{"formula": "Ti2Mn2Rh2AlGe", "sg": "P-4m2", "xc": "PET-OMat-S (machine-learned potential)", "cell volume V [Å³]": 107.9, "number of atoms in the cell": 8}
{"formula": "NaBaTi4VTcO14", "sg": "R3, #146", "xc": "r²SCAN+U", "cell volume V (hexagonal axes, 66 atoms) [Å³]": 747.8}
{"formula": "C2H7N3O2", "sg": "P-1", "xc": "SevenNet-l3i5+D3(BJ) (machine-learned potential)", "unit-cell volume (Z = 2) [Å³]": 220.6, "volume per atom [Å³]": 7.880}
{"formula": "KLiCoCl4", "sg": "P2_1/m, #11", "xc": "r²SCAN+U+rVV10", "unit cell volume (14 atoms) [Å³]": 339.5}
{"formula": "Pd3S4Cl2", "sg": "C2/m, #12", "xc": "rev-vdW-DF2", "unit cell volume (18 atoms) [Å³]": 364.5}
{"formula": "Al3AsSb2", "sg": "P3m1, #156", "xc": "r²SCAN", "cell volume V [Å³]": 163.6, "number of atoms in the cell": 6}
{"formula": "TaTe2 (tantalum ditelluride)", "sg": "Pa-3, #205", "xc": "r²SCAN+rVV10", "unit cell volume [Å³]": 319.5, "number of atoms in the cell": 12}
{"formula": "CdZnTe2", "sg": "P3m1", "xc": "MACE-MPA-0 (machine-learned potential)", "unit cell volume [Å³]": 133.0, "number of formula units Z": 1}